First-principles data

Mg2Y/Si(111) contact by r²SCAN with HSE06 band edges (remark: this method failed its lab check) -> electron barrier 0.25 eV, hole barrier 0.87 eV